Task: estimate the DFT-HSE06 result for RbZn2Br5 (rubidium zinc bromide) (space group C2).
Answer: cell volume V (Z = 2) 565.8 Å³

Task: estimate the PET-OMAD-S (machine-learned potential) result for Sn2Si3Ge (space group Cm).
Answer: cell volume V 296.3 Å³ and number of atoms in the cell 12

Task: estimate the DFT-PBEsol result for ordered AgGaTe0.5S1.5 (space group C2).
Answer: cell volume V 366.4 Å³ and number of atoms in the cell 16

Q: What does PET-OMat-S+D3(BJ) (machine-learned potential) give for CuNiC4N4 (space group Cmcm)?
A: The cell volume V (Z = 4) is 592.6 Å³ and the volume per atom is 14.82 Å³.

Q: What does DFT-r2SCAN give for Li6Hg3Al4SiS14 (space group P3)?
A: The cell volume V (Z = 1) is 587.2 Å³ and the volume per atom is 20.97 Å³.

Task: estimate the DFT-PBEsol result for Ba2SiSeS4 (space group Cm).
Answer: cell volume V (Z = 2) 428.8 Å³ and volume per atom 26.80 Å³

Task: estimate the DFT-r2SCAN result for zinc blende Ge0.5Si0.5.
Answer: cell volume V 170.6 Å³ and number of atoms in the cell 8

Q: What does DFT-PBE give for TaCrC2 (tantalum chromium carbide) (space group P4/mmm)?
A: The cell volume V (4 atoms) is 41.26 Å³.

Task: estimate the MACE-MPA-0 (machine-learned potential) result for Sn2Cd2SiO8 (space group C2/m).
Answer: cell volume V 347.2 Å³ and number of formula units Z 2

Task: estimate the r2SCAN+rVV10 result for intermetallic In2NiCu (space group P4/mmm).
Answer: cell volume V (Z = 1) 62.35 Å³

Q: What does DFT-PBEsol give for Nb2PdSi2 (space group Immm)?
A: The cell volume V is 150.0 Å³, the number of formula units Z is 2 and the volume per atom is 15.00 Å³.

Q: What does r2SCAN+rVV10 give for NdBi2O4Cl (space group P4/mmm)?
A: The cell volume V (8 atoms) is 137.4 Å³.

Q: What does DFT-r2SCAN give for intermetallic Ca2LaNi (space group Cmcm)?
A: The cell volume V is 502.4 Å³, the number of atoms in the cell is 16 and the volume per atom is 31.40 Å³.

Task: estimate the DFT-PBEsol result for NaLuRuH6 (space group F-43m).
Answer: cell volume V 319.8 Å³ and number of atoms in the cell 36

Q: What does DFT (LDA) give for Pb4SSeTe2 (space group P3m1)?
A: The cell volume V is 288.8 Å³ and the number of formula units Z is 1.

Q: What does DFT-r2SCAN give for Zr2Ti3Si4 (space group P21/c)?
A: The cell volume V (18 atoms) is 292.0 Å³.